[r2SCAN with HSE06 band edges] HfO2 (Pca2_1), Ag_{i} defect (remark: further charges may be stable): ZPL position for hole capture by a center of charge -1 = 4.11 eV, relaxation energy for hole capture in charge state -1 = 0.98 eV, avg. phonon energy (h⁺ capture at q = -1) = 58 meV, lower bound on the electron–phonon coupling strength (Huang–Rhys S) for hole capture at defect charge -1 = 17.1, classical barrier ΔEb for non-radiative hole capture in the -1 charge state = 2.48 eV, vertical emission energy for radiative hole capture by the -1 state = 3.12 eV
[DFT (r2SCAN)] Ni3Fe3O8 (R-3m): shear modulus μ = 60 GPa, Young's modulus = 165 GPa
[mBJ] RbAlSe2O8 (P-3m1), at 8 GPa: effective mass of electrons = 0.61 m_e
[DFT (r2SCAN)] NbWMo4 (C2/m): Nb 4d orbital occupancy per atom = 4.1, Nb 4d-band center vs. EF (occupied states) = -2.57 eV, W 5d orbital occupancy per atom = 4.8, W 5d-band center vs. EF (occupied states) = -2.89 eV, Mo 4d orbital occupancy per atom = 5.2, Mo 4d-band center vs. EF (occupied states) = -2.74 eV
[r2SCAN with HSE06 band edges] In6TeO12 (R-3), interstitial H: charge-state transition level (+1/0) referenced to the VBM = 2.86 eV, charge-state transition level (+1/0) under the CBM = 0.01 eV
[r2SCAN+U] Ag2FeSbO6 (P2_1/c): hole mass along the b-axis = 5.1 m_e, effective hole mass along a direction tilted 11° from the normal to the b–c plane = 10 m_e, mh* (11° from c) = 12 m_e
[r2SCAN+rVV10 and r2SCAN] Sr2BiAlTe5 (Cmc2_1): ν of the strongest IR band = 65 1/cm, infrared intensity IIR of the strongest IR-active phonon = 297 km/mol, ΣI_IR = 2301 km/mol, highest infrared-active longitudinal optical mode frequency = 354 1/cm
[r2SCAN with HSE06 band edges] LiCa7Ge3H3 (Pnma), Vac_{H} defect, on the 4c site with fractional coordinates (0.25, 0.25, 0.04): charge-state transition level (+1/0) referenced to the VBM = 0.46 eV, charge-state transition level (+1/0) under the CBM = 0.78 eV, charge-state transition level (0/−1) referenced to the VBM = 1.19 eV, charge-state transition level (0/−1) under the CBM = 0.05 eV
[DFT (r2SCAN)] Ta4Fe3 (P6/mmm): Fe local moment = 2.09 μB
[r2SCAN+rVV10] Zn4(P2S6)3 (C2/m): one-dimensional rms displacement of Zn atoms at 298 K = 0.136 Å, one-dimensional rms displacement of P atoms at 298 K = 0.119 Å, one-dimensional rms displacement of S atoms at 298 K = 0.141 Å
[hybrid DFT (HSE06)] Ba2YPoO6 (R-3): calculated direct gap Eg^dir = 2.31 eV
[DFT (r2SCAN)] Ba2Sr2CaTi5O15 (Pm): electron DOS mass mde = 1.3 m_e, electron effective density of states (Nc) at 300 K = 3.9e+19 per cm³, energy difference between the first and second conduction bands = 0.27 eV, effective mass of holes = 1.6 m_e, DOS effective mass m*_DOS (holes) = 2.7 m_e, VB effective density of states at 300 K = 1.1e+20 per cm³
[DFT (r2SCAN)] NbV3Rh12 (Im-3m): D(E) averaged from about 0.4 eV below to about 0.4 eV above EF = 0.655 states/eV per atom
[DFT (r2SCAN)] Mg8Mn (I4/mmm): theoretical density = 2.13 g/cm^3
[r2SCAN+rVV10] RaAg2SiSe4 (I222): E_f = -0.90 eV per atom
[DFT (r2SCAN)] AuPaO4 (I4/mcm): E_f = -2.27 eV per atom